formula; symmetry; system; theory; remark; result
FeMnZn₂; I4/mmm, #139; under an applied pressure of 3 GPa; r²SCAN+rVV10; -; net magnetic moment μ 1.4 Bohr magnetons per atom
Ga₂MnS₄; I4̄2m, #121; -; DFT-r2SCAN; -; "Pugh's ratio B/G 1.94; speed of sound (longitudinal) 4.75 km s⁻¹; shear sound velocity 2.63 km s⁻¹; mean sound velocity vm 2.93 km s⁻¹; Debye temp. 313 K; κph,min 0.72 W/(m K)"
Mo₁₂NiSi₃; Pmmm, #47; -; r²SCAN+rVV10; -; "elastic shear modulus 142 GPa; Young's modulus 362 GPa"
NaSeTeTl; I2₁2₁2₁, #24; in the NaInSeTe lattice; DFT-PBEsol; -; theoretical electronic band gap 0.7 eV
IrIn6O12; R-3; +0.5% uniaxial strain along [0001]; N12; -; "elastic strain energy 0.133 meV/atom; stress along the uniaxial loading direction (positive for tension) 0.896 GPa"
B₂Li₂S₅; Cmcm, #63; (101) surface; DFT-r2SCAN; -; surface formation energy 0.2 J m⁻²
Ba₂O₈P₂Zn; C2/m, #12; -; DFT-r2SCAN; -; "unsigned quadrupole coupling constant (QCC) of Zn 57.3 MHz; highest Zn NQR frequency 17.2 MHz; EFG tensor eigenvalue Vzz for P -1.66 ×10²¹ V/m²; phosphorus electric field gradient (EFG) asymmetry parameter 0.94"
CoIr₃; Pmmn, #59; -; DFT-r2SCAN; -; theoretical electronic band gap 0.0 eV
C₉H₁₀N₄O₃; P1̄, #2; -; r²SCAN+rVV10; -; volume per atom 9 A^3/atom
Rb2GeF6; P-3m1; at 300 K; DFT-r2SCAN; -; "frequency ω at which the normalized cumulative κL of 100 nm grains reaches 50% 55 cm⁻¹; frequency ω at which the normalized cumulative κL of 100 nm grains reaches 90% 346 cm⁻¹"
PSe; C2/m, #12; -; r²SCAN+rVV10; -; "phonon free energy at 50 K 38 meV/atom; phonon free energy at 100 K 33 meV/atom; phonon free energy at 200 K 12 meV/atom; phonon free energy at 600 K -153 meV/atom; phonon free energy at 1000 K -390 meV/atom"
YBiGeO5; Pbca; -; DFT-r2SCAN; -; net magnetic moment μ 0.0 Bohr magnetons per atom
Cd₃MgS₄; P4̄3m, #215; substitutional vanadium impurity at the Mg site; DFT-HSE06; -; "E(+/0) - E_VBM 2.00 eV; donor ionization energy (+/0) 0.70 eV"
S₄Ta; C2/c, #15; -; r²SCAN+rVV10; -; "elastic constant C11 90.1 GPa; elastic constant C12 11.1 GPa; elastic constant C13 35.8 GPa; elastic constant C22 26.9 GPa; elastic constant C23 8.9 GPa; elastic constant C33 36.9 GPa"
Pd2Ag; I4/mmm; -; DFT-r2SCAN; -; K0 154 GPa
CoGaMgO₄; P4₁22, #91; -; r²SCAN+U; without LO-TO splitting; highest-frequency Γ mode without LO–TO splitting 743 cm⁻¹